r2SCAN meta-GGA predicts that Zr₃Ni₈Al (R3m) has a total magnetic moment of 0.53 μB per formula unit. r2SCAN meta-GGA gives GdLuAl₂ (P4/mmm) a total spin moment of 7.18 μB per formula unit. optB86b-vdW predicts that rhombohedral titanium trifluoride (R3̄c) has a magnetic moment of 1.0 μB per formula unit. r2SCAN meta-GGA predicts that SrCo₂As₂ (I4/mmm) (remark: other calculations of this phase find no net moment) has a magnetic moment per formula unit of 1.41 μB. HSEsol gives TlSi2BTe6 (P1) a magnetic moment per formula unit of 0.00 μB. r²SCAN+rVV10 gives zinc indium sulfide (Imma) a net magnetic moment of 0.00 μB per formula unit. r²SCAN+rVV10 predicts that ZrO(CO3) (Pbca) has a net magnetic moment of 0.00 μB per formula unit. optB88-vdW gives Rb₄MoS₄ (P4̄3m) (remark: another spin order may be lower) a total spin moment of 1.95 μB per formula unit. r²SCAN+rVV10 predicts that TaNi2Te2 (Pnma) has a magnetic moment of 0.00 μB per formula unit. r2SCAN meta-GGA predicts that HgCd(CO₃)₂ (P2) has a total magnetic moment per formula unit of 0.00 μB. r2SCAN meta-GGA gives Ni₁₆Ge₁₅Te (Pm) a total spin moment of 0.00 μB per formula unit. r2SCAN meta-GGA predicts that rock-salt yttrium monoselenide has a net magnetic moment of 0.00 μB per formula unit.